the study of a defect in HSE06 (with r2SCAN+rVV10's lattice and size correction) gives interstitial H in Li3InGa2O6 [C2/m] a formation energy of interstitial H⁺ at the valence band maximum (HSE06, relative to H₂ gas) of -2.02 eV.